Simulation summary

cubic GaAs(110)/tetragonal Sr₃Ti₂O₇(001) stack, fit 2
functional: r2SCAN+rVV10
work of separation W_sep: 0.690 J/m²
shortest film–substrate distance: 1.89 angstrom
interface dipole (ID): 3.08 eV

cubic ZrB₁₂(100)/orthorhombic MgSiN₂(010) stack, fit 2
functional: r2SCAN+rVV10
remark: this method failed a lab check: work of separation
work of separation W_sep: 3.57 J/m²

Hf(0001) on MgO(001) (rock salt structure)
functional: r2SCAN+rVV10
remark: this method failed a lab check: a work of adhesion's change between two substrates
work of separation W_sep: 1.17 J/m²
metal–substrate work of adhesion Wa (not exceeding 2σ_metal): 1.17 J/m²
equilibrium contact angle: 117 degrees

cubic KBr(100)/tetragonal Li₂CN₂(213) stack, fit 2
functional: r2SCAN+rVV10
work of separation W_sep: 0.290 J/m²
shortest film–substrate distance: 2.61 angstrom
interface dipole (ID): -0.582 eV

tetragonal LaCuOSe(102)/cubic CuI(110) stack
functional: r2SCAN+rVV10
work of separation W_sep: 0.612 J/m²
shortest film–substrate distance: 1.87 angstrom
interface dipole (ID): -0.922 eV

cubic CaO(100)/hexagonal Na₃As(0001) stack
functional: r2SCAN+rVV10
work of separation W_sep: 0.50 J/m²
shortest film–substrate distance: 2.23 angstrom
interface dipole (ID): 0.04 eV

cubic InP(100)/PbFCl-type CaHBr(001) stack
functional: r2SCAN+rVV10
work of separation W_sep: 0.201 J/m²
shortest film–substrate distance: 3.29 angstrom
interface dipole (ID): 0.348 eV

P4/mbm V3B2(201) on P42/mnm SnO2(100)
functional: r2SCAN+rVV10
remark: this method failed a lab check: work of separation
work of separation W_sep: 3.74 J/m²